Simulation summary

compound & symmetry & system & method & remark & result \\
\hline
AsCdGePSn & P1 & n-type conduction & HSE06+SOC & - & Seebeck coefficient at 300 K (doping 1e+18 per cm³) -83 μV/K; Seebeck coefficient at 300 K (doping 1e+19 per cm³) -168 μV/K; Seebeck coefficient at 300 K (doping 1e+20 per cm³) -80 μV/K; Seebeck coefficient at 300 K (doping 1e+21 per cm³) -28 μV/K \\
CuO$_{4}$Se & P-1 & - & r²SCAN & - & mean on site force constant (Cu) 223 N/m; mean on site force constant (Se) 878 N/m; mean on site force constant (O) 266 N/m \\
HfN(100)–1L-GaSe interface & - & - & r2SCAN+rVV10 & the sheet didn't stay whole & unrelaxed work of separation 1.90 J/m²; spacing 2.79 Å; work function of the contact 2.29 eV; change of vacuum level on adding the sheet 2.01 eV \\
NbNiRhZn & I-4m2 & - & r²SCAN & - & states at the Fermi level 0.33 per eV per atom \\
CdCu$_{2}$S$_{4}$Si & Pmn2$_{1}$ & - & r²SCAN & - & Frohlich coupling (hole) 0.86; Frohlich coupling (electron) 0.41 \\
BSeTa & P-3m1 & - & r2SCAN+rVV10 & - & bulk modulus 77 GPa \\
Cr$_{5}$PdRh$_{6}$ & Immm & - & r²SCAN & - & mean Bader charge (Cr) 0.85 e; mean Bader charge (Rh) -0.65 e; mean Bader charge (Pd) -0.36 e \\
wurtzite AlN & - & interstitial As (As$_{i}$) diffusion, singly negative & HSE & this method missed its lab check & migration barrier (in all three dimensions) 1.66 eV \\
HoFe2SiC & Cmcm & - & r²SCAN & - & density 7.86 g/cm³; energy above competing phases -18 meV/atom; states at Fermi level 0.32 per eV per atom \\
BaCuSn3 & Cmmm & (131) surface & r²SCAN & on (131), N next to Ba, H to Ba and Sn & barrier to splitting adsorbed NH3 in r2SCAN 1.31 eV; barrier to splitting gaseous NH3 in r2SCAN 0.67 eV; transition-state energy for splitting NH3 in r2SCAN 0.669 eV \\
Sr$_{2}$Mo$_{0.25}$Fe$_{0.75}$O$_{4}$ & Immm & substitutionally disordered alloy & r2SCAN+U & - & mixing energy -59.4 meV/atom; interaction parameter -2.219 eV per shared site; net spin moment 0.00 μB/atom; density 5.26 g/cm³; volume above Vegard's law 2.1 % \\
AuYZn & Pnma & - & r²SCAN & - & reflectance (450 nm) 46 %; reflectance (550 nm) 54 %; reflectance (633 nm) 65 %; reflectance (650 nm) 65 % \\
MoSe$_{2}$ & P-6m2 & at 2 GPa & PBEsol+DMFT & - & largest lasting moment of a d shell in the paramagnet 0.030 μB; largest instantaneous moment of a d shell 1.746 μB \\
C16H14Cu2I2S2 & P-1 & - & r2SCAN+rVV10 & - & elastic constant (C24) 2.0 GPa; elastic constant (C25) 1.2 GPa; elastic constant (C26) -4.4 GPa; elastic constant (C34) -2.1 GPa; elastic constant (C35) -2.9 GPa; elastic constant (C36) 3.3 GPa \\
F$_{6}$MnSr & R-3m & - & r2SCAN+U & - & Curie Weiss temperature -1.3 K \\
AgMnO$_{8}$Se$_{2}$ & C2/m & - & r²SCAN & - & distance to the next valence band of its spin 0.22 eV \\
BrClSi & Cc & - & r2SCAN+rVV10 & - & electrons per atom (filled shells, Si 3p) 2.3; electrons per atom (filled shells, Br 4p) 5.3; band centre from the valence band top (filled shells, Br 4p) -2.71 eV; electrons per atom (filled shells, Cl 3p) 5.4; band centre from the valence band top (filled shells, Cl 3p) -3.51 eV \\
AuMn$_{2}$ & I4/mmm & - & r²SCAN & - & shear modulus 55.1 GPa; Young's modulus 142 GPa; Poisson ratio 0.29; density 10.9 g/cm³; hydrostatic bulk modulus 112 GPa; universal anisotropy index 4.1 \\
Al$_{2}$SrZn & Cmcm & - & r²SCAN & - & resistivity times mean free path along worst axis 23.6 ×10⁻¹⁶ Ω m² \\
CdGeAsP & Cc & electrons & r2SCAN+SOC & The undoped crystal's own electrons and holes change the coefficient by 10 μV/K or more up to 10¹⁸ per cm³ at 900 K, and the second set's often at heavier doping and lower temperature too. Those values hang on the gap, and on giving electrons and holes the same relaxation time. r2SCAN usually makes a gap too narrow. HSE06 gives these bands a gap of 1.06 eV & Seebeck coefficient at 600 K (doping 1e+18 per cm³) -242 μV/K; Seebeck coefficient at 600 K (doping 1e+19 per cm³) -97 μV/K \\
Sc5GeS4 & I4/m & - & r²SCAN & - & root mean square Fermi speed 0.62 ×10⁶ m/s; coupling weighted logarithmic mean phonon energy 22 meV; coupling weighted root mean square phonon energy 25 meV; lambda times mean square phonon energy 250 meV²; phonon energy below which half of lambda lies 21 meV; highest phonon energy 38 meV \\
F$_{4}$Np & C2/c & - & r²SCAN & - & volume 15.3 Å³/atom \\
Cd$_{4}$MgS$_{5}$ & I-4 & n-type conduction & r2SCAN+SOC & - & Seebeck coefficient at 600 K (doping 1e+18 per cm³) -378 μV/K; Seebeck coefficient at 600 K (doping 1e+19 per cm³) -190 μV/K; Seebeck coefficient at 600 K (doping 1e+20 per cm³) -61 μV/K \\
N$_{2}$VZr & P3m1 & Zr-site Nb (Nb$_{Zr}$) (site 1 of 3), 16.7% Nb & HSE & - & density of states within about 0.4 eV of the Fermi level 0.360 states/eV per atom \\